WNi2Al (space group P63/mmc)
functional: DFT-PBEsol
bulk modulus K: 228 GPa

Hf2TiSnC4 (space group P3m1)
functional: DFT-PBEsol
bulk modulus K: 152 GPa